Simulation summary

- hexagonal YNiP in P63/mmc: DFT (r2SCAN) interband ε2 at 0.5 eV 27, interband ε2 at 0.75 eV 17, interband ε2 at 1 eV 16, interband ε2 at 1.25 eV 13, interband ε2 at 1.5 eV 15, interband ε2 at 2 eV 11
- monoclinic MgYNi2Ga2 in C2/m: DFT (PBEsol) average volume per atom 16.3 Å³/atom
- skutterudite CeOs4P12: DFT (r2SCAN) one-dimensional r.m.s. amplitude of vibration of cerium atoms at 298 K 0.089 angstrom, one-dimensional r.m.s. amplitude of vibration of osmium atoms at 298 K 0.045 angstrom, one-dimensional r.m.s. amplitude of vibration of phosphorus atoms at 298 K 0.057 angstrom
- monoclinic niobium(V) oxide in C2, hole-type charge carriers: r²SCAN + SOC thermopower S with 1e+18 carriers/cm³ at 600 K 658 uV/K, thermopower S with 1e+19 carriers/cm³ at 600 K 460 uV/K, thermopower S with 1e+20 carriers/cm³ at 600 K 267 uV/K, thermopower S with 1e+21 carriers/cm³ at 600 K 114 uV/K